First-principles data

Q: What does GFN1-xTB (tight binding) give for Ag (space group Fm-3m)?
A: The unit cell volume is 75.64 Å³ and the number of atoms in the cell is 4.

Q: What does PET-MAD-S 1.6 (machine-learned potential) give for CoVSe₄ (space group #65)?
A: The unit cell volume (12 atoms) is 229.4 Å³.

Q: What does r2SCAN+rVV10 give for Tl₂Cu₂GeSe₄ (space group #72)?
A: The volume of the unit cell is 851.4 Å³ and the number of formula units Z is 4.

Task: estimate the r²SCAN result for LaPr₃Al₄O₁₂ (space group #155).
Answer: conventional cell volume (hexagonal axes) 647.4 Å³ and number of formula units Z 3

Task: estimate the PBE+D3(BJ) result for Sn₄Se₅Te₃ (space group #156).
Answer: volume of the unit cell (12 atoms) 327.7 Å³

Task: estimate the PBEsol result for TiZr2O6 (space group C222).
Answer: unit cell volume (18 atoms) 417.7 Å³

Task: estimate the r²SCAN result for Ti8In2N4SeS (space group Imm2).
Answer: volume of the conventional unit cell 433.2 Å³ and number of formula units Z 2

Q: What does r²SCAN give for BeCdZnSe₃ (space group #44)?
A: The volume of the unit cell (12 atoms) is 271.5 Å³.

Task: estimate the OFR2 result for CdI2-type germanium diiodide.
Answer: volume of the unit cell (3 atoms) 105.4 Å³

Task: estimate the r²SCAN result for CaLaAuGa (space group F-43m).
Answer: cell volume V 409.2 Å³ and number of atoms in the cell 16

Task: estimate the MACE-MPA-0+D3(BJ) (machine-learned potential) result for Cu2ZnCl4 (space group I-42m).
Answer: conventional cell volume (Z = 2) 288.4 Å³

Task: estimate the r²SCAN result for Ag₂HfAs₂O₆ (space group #12).
Answer: unit cell volume (Z = 2) 371.6 Å³

Task: estimate the r²SCAN result for Ba₁₆TiOsW₆O₄₀ (space group #8).
Answer: volume of the conventional unit cell (128 atoms) 1966 Å³

Q: What does PBEsol give for Os (osmium) (space group #194)?
A: The unit cell volume is 27.82 Å³ and the number of atoms in the cell is 2.

Q: What does PBEsol+D3(BJ) give for GaAl2PAs2 (space group P3m1)?
A: The unit-cell volume is 130.7 Å³, the number of formula units Z is 1 and the volume per atom is 21.78 Å³.

Task: estimate the r²SCAN result for ZrIrSi (space group #62).
Answer: volume of the unit cell 192.4 Å³ and number of atoms in the cell 12

Task: estimate the rev-vdW-DF2 result for face-centered cubic gold.
Answer: unit cell volume 70.05 Å³ and number of atoms in the cell 4

Task: estimate the OFR2 result for Au₂InBi₂Sb (space group #115).
Answer: unit cell volume 158.7 Å³ and number of atoms in the cell 6

Task: estimate the r²SCAN result for Cu₂HgSnTe₂S₂ (space group #5).
Answer: unit-cell volume (Z = 2) 407.8 Å³

Q: What does r²SCAN give for TaCo4Au (space group F-43m)?
A: The unit cell volume is 306.5 Å³ and the number of atoms in the cell is 24.

Q: What does r²SCAN give for LaTaO4 (space group I41/a)?
A: The conventional cell volume is 339.6 Å³, the number of atoms in the cell is 24 and the volume per atom is 14.15 Å³.

Q: What does PET-OMat-S (machine-learned potential) give for Cd₅STe₄ (space group #160)?
A: The volume of the conventional unit cell (hexagonal axes) is 1026 Å³ and the number of formula units Z is 3.

Q: What does PBE give for Li₂ScBiS₄ (space group #12)?
A: The cell volume V is 320.5 Å³ and the number of atoms in the cell is 16.

Task: estimate the PBEsol result for LiGaF₄ (space group #65).
Answer: volume of the conventional unit cell (Z = 2) 127.4 Å³

Task: estimate the r2SCAN+rVV10 result for Ba₃N₂H₄ (space group #166).
Answer: unit cell volume (hexagonal axes, 27 atoms) 483.3 Å³ and volume per atom 17.90 Å³

Task: estimate the r2SCAN, at 300 K with vibrations result for olivine-type beryllium aluminate.
Answer: volume of the conventional unit cell (Z = 4) 230.4 Å³

Q: What does GFN1-xTB (tight binding) give for Al₂PAs (space group #156)?
A: The volume of the unit cell (4 atoms) is 85.79 Å³ and the volume per atom is 21.45 Å³.

Task: estimate the PBEsol result for Ba₃InO₅ (space group #140).
Answer: volume of the unit cell 636.1 Å³ and number of atoms in the cell 36

Q: What does r²SCAN give for Eu₃Zn₂Ga (space group #123)?
A: The volume of the conventional unit cell is 155.8 Å³ and the number of formula units Z is 1.

Q: What does LDA give for Zr2N (space group R-3m)?
A: The unit-cell volume (hexagonal axes, Z = 3) is 140.5 Å³ and the volume per atom is 15.61 Å³.

Task: estimate the PET-OMAD-S (machine-learned potential) result for HfTaW₂C₄ (space group #2).
Answer: unit-cell volume (Z = 1) 86.83 Å³

Task: estimate the r2SCAN+D4 result for C5H5NBrCl (space group P21/m).
Answer: volume of the conventional unit cell (Z = 2) 328.1 Å³